Task: estimate the r2SCAN+rVV10 result for TlIn7Te4Se16 (space group I-4, no. 82).
Answer: bulk modulus 25 GPa

Q: What does r²SCAN give for Y8Si11 (space group Imm2, no. 44)?
A: The bulk modulus is 91 GPa.

Task: estimate the r2SCAN+rVV10 result for Y2ZrO5 (space group C2/c, no. 15).
Answer: bulk modulus 156 GPa

Q: What does r²SCAN give for Hf3NiO (space group Cmcm, no. 63) (on the lattice of Hf3NiN)?
A: The bulk modulus is 176 GPa.